Mn24Ru5 in C2 by r²SCAN → formation energy from the elements -0.02 eV per atom
tetragonal double perovskite Cs2AgAuCl6 by r2SCAN and r2SCAN+rVV10 → frequency of the highest polar LO mode 328 1/cm
Sr3Pd3Au in C2/m, #12 by r²SCAN → mean Sr Bader volume 20.4 Å³, mean Pd Bader volume 31.3 Å³, mean Au Bader volume 29.1 Å³
YZn8In7Al8O32 in C2/m, #12 by r2SCANh → total magnetic moment per atom 0.00 μB per atom